{"formula": "Cu2Bi3I2", "sg": "R-3m, #166", "xc": "vdW-DF-cx", "volume of the conventional unit cell (hexagonal axes) [Å³]": 644.3, "number of atoms in the cell": 21, "volume per atom [Å³]": 30.68}
{"formula": "Hf2Zr2CN3", "sg": "C2/m, #12", "xc": "DFT (PBE)", "volume of the conventional unit cell (16 atoms) [Å³]": 194.5, "volume per atom [Å³]": 12.15}
{"formula": "Rh5Al3", "sg": "Cmmm, #65", "xc": "MACE-MPA-0 (machine-learned potential)", "volume of the conventional unit cell [Å³]": 222.0, "number of atoms in the cell": 16, "volume per atom [Å³]": 13.87}
{"formula": "Re2Se3S", "sg": "P-1, #2", "xc": "hybrid DFT (HSE06)", "volume of the conventional unit cell [Å³]": 277.8, "number of atoms in the cell": 12}
{"formula": "BaScGeH", "sg": "P-6m2, #187", "xc": "PET-OMAD-S (machine-learned potential)", "volume of the conventional unit cell (4 atoms) [Å³]": 88.43}
{"formula": "LaLuY2O6", "sg": "Pm, #6", "xc": "DFT (r2SCAN)", "volume of the conventional unit cell (10 atoms) [Å³]": 140.7, "volume per atom [Å³]": 14.07}
{"formula": "LaFeGe3", "sg": "I4mm, #107", "xc": "DFT (PBE)", "volume of the conventional unit cell [Å³]": 190.9, "number of atoms in the cell": 10}
{"formula": "Th3Si2S", "sg": "Immm, #71", "xc": "DFT (r2SCAN)", "volume of the conventional unit cell (12 atoms) [Å³]": 317.4}
{"formula": "MoNbS3Se", "sg": "Pm, #6", "xc": "r2SCAN+rVV10", "volume of the conventional unit cell [Å³]": 115.8, "number of formula units Z": 1}
{"formula": "K2CP2", "sg": "C2/m", "xc": "DFT (r2SCAN)", "volume of the conventional unit cell (10 atoms) [Å³]": 291.3, "volume per atom [Å³]": 29.13}
{"formula": "LaCeI4", "sg": "P2/m", "xc": "r2SCAN+rVV10", "volume of the conventional unit cell [Å³]": 238.9, "number of atoms in the cell": 6}
{"formula": "Al2Si2O7", "sg": "P21/c, #14", "xc": "hybrid DFT (HSE06)", "volume of the conventional unit cell (22 atoms) [Å³]": 229.4, "volume per atom [Å³]": 10.43}
{"formula": "rock salt CoO", "sg": "Fm-3m, #225", "xc": "r2SCAN+rVV10", "remark": "not the ground state", "volume of the conventional unit cell (8 atoms) [Å³]": 73.96}
{"formula": "Tl2Ga2SeTe3", "sg": "Pma2, #28", "xc": "PET-OMAD-S (machine-learned potential)", "volume of the conventional unit cell [Å³]": 456.3, "number of formula units Z": 2}
{"formula": "TiWN3", "sg": "Cmcm, #63", "xc": "DFT (r2SCAN)", "volume of the conventional unit cell (Z = 8) [Å³]": 442.4, "volume per atom [Å³]": 11.06}
{"formula": "InAlO3", "sg": "C2/m, #12", "xc": "SevenNet-0 (machine-learned potential)", "volume of the conventional unit cell [Å³]": 227.0, "number of atoms in the cell": 20}
{"formula": "MgFeF4", "sg": "Cmmm, #65", "xc": "DFT (r2SCAN)", "volume of the conventional unit cell [Å³]": 138.0, "number of atoms in the cell": 12}
{"formula": "Ag2Ru5", "sg": "I4/mmm, #139", "xc": "DFT (r2SCAN)", "volume of the conventional unit cell (14 atoms) [Å³]": 204.1}
{"formula": "CuZnAs", "sg": "F-43m", "xc": "SevenNet-l3i5 (machine-learned potential)", "volume of the conventional unit cell (Z = 4) [Å³]": 206.2, "volume per atom [Å³]": 17.18}
{"formula": "orthorhombic ZnSnN2", "sg": "Pna21, #33", "xc": "r2SCAN+rVV10", "volume of the conventional unit cell [Å³]": 213.8, "number of atoms in the cell": 16}
{"formula": "rutile HfO2", "sg": "P42/mnm", "xc": "DFT-LDA", "volume of the conventional unit cell [Å³]": 73.07, "number of formula units Z": 2}
{"formula": "CaGeO3 wollastonite", "sg": "P-1, #2", "xc": "DFT (r2SCAN)", "volume of the conventional unit cell [Å³]": 437.0, "number of formula units Z": 6}
{"formula": "Cd4Te3Se", "sg": "P-43m, #215", "xc": "bond-order (force field)", "volume of the conventional unit cell (8 atoms) [Å³]": 258.6, "volume per atom [Å³]": 32.32}
{"formula": "Pb3MgSnTe5", "sg": "R3m", "xc": "PET-OMat-S (machine-learned potential)", "volume of the conventional unit cell (hexagonal axes, Z = 3) [Å³]": 995.7}
{"formula": "AgPaSe3", "sg": "Cmc21, #36", "xc": "r2SCAN+D4", "volume of the conventional unit cell [Å³]": 498.0, "number of formula units Z": 4, "volume per atom [Å³]": 24.90}
{"formula": "pyrite-type MgSe2", "sg": "Pa-3, #205", "xc": "DFT (r2SCAN)", "volume of the conventional unit cell (12 atoms) [Å³]": 270.2, "volume per atom [Å³]": 22.52}
{"formula": "Pt2NiCu9", "sg": "P-3m1, #164", "xc": "EAM (force field)", "volume of the conventional unit cell (Z = 1) [Å³]": 139.7, "volume per atom [Å³]": 11.64}
{"formula": "InBPSb", "sg": "R3m, #160", "xc": "PET-OMat-S+D3(BJ) (machine-learned potential)", "volume of the conventional unit cell (hexagonal axes) [Å³]": 259.0, "number of formula units Z": 3}
{"formula": "BaSrSnTiO6", "sg": "Pmm2, #25", "xc": "DFT (PBEsol)", "volume of the conventional unit cell (10 atoms) [Å³]": 130.6, "volume per atom [Å³]": 13.06}
{"formula": "AlS", "sg": "P-3m1, #164", "xc": "PET-OMAD-S+D3(BJ) (machine-learned potential)", "volume of the conventional unit cell [Å³]": 81.14, "number of atoms in the cell": 4, "volume per atom [Å³]": 20.29}
{"formula": "Ba2AlVO6", "sg": "Pmm2, #25", "xc": "DFT (PBEsol)", "volume of the conventional unit cell (Z = 1) [Å³]": 120.5, "volume per atom [Å³]": 12.05}
{"formula": "ScPt5Al2", "sg": "I4/mmm, #139", "xc": "DFT (PBEsol)", "volume of the conventional unit cell (Z = 2) [Å³]": 237.6}